Be2F3I [Cm], +1.5% uniaxial strain along [010]
functional: HSE06+BSE
Eb (lowest direct exciton): 1.522 eV
energy of the lowest optically active exciton: 4.716 eV
BSE refractive index at 589 nm: 1.653

HfSiO4 [I41/amd], +2% biaxial strain in the (100) plane, other dimensions held
functional: HSE06+BSE
remark: doubtful: the k-points may have missed a band edge, or a crossing of bands
Eb (lowest direct exciton): 1.025 eV

Al2TeSe4 [I4/m], -2% uniaxial strain along [110]
functional: G0W0+BSE
remark: doubtful: the k-mesh, or the interpolation on it, may be too coarse
Eb (lowest direct exciton): 0.382 eV

Sc2GaF9 [P-3m1], -3.6% uniaxial strain along [0001]
functional: HSE06+BSE
Eb (lowest direct exciton): 2.644 eV
energy of the lowest optically active exciton: 6.522 eV
BSE refractive index at 589 nm: 1.511